Computed values

crystal; space group; system; functional; result
monoclinic As₂TeSeI₂; Pm, no. 6; -; r2SCAN+rVV10; "conduction-band effective mass along b 0.17 m_e; electron effective mass at 5° from [101̄] 0.29 m_e; electron effective mass at 6° from [101] 1.7 m_e"
monoclinic RuAgSbO₆; C2/c, no. 15; -; r2SCAN; "stiffness matrix element C44 27.0 GPa; stiffness matrix element C55 29.2 GPa; stiffness matrix element C66 55.1 GPa; stiffness matrix element C15 23.7 GPa; stiffness matrix element C25 5.8 GPa; stiffness matrix element C35 22.9 GPa"
orthorhombic In₂ZnPdRh₂Zr₃; Amm2, no. 38; -; r2SCAN; ρλ along the worst axis 36.4 ×10⁻¹⁶ Ω m²
ThNi2B2C; I4/mmm; (101) surface, ending in half a plane of Th over Ni; r2SCAN; work function φ 2.44 eV